DFT results

Task: estimate the HSE06 result for free holes in NdCuOTe (P4/nmm).
Answer: S (600 K, doping 1e+18 cm⁻³) 664 uV/K, S (600 K, doping 1e+19 cm⁻³) 466 uV/K, S (600 K, doping 1e+20 cm⁻³) 270 uV/K and S (600 K, doping 1e+21 cm⁻³) 93 uV/K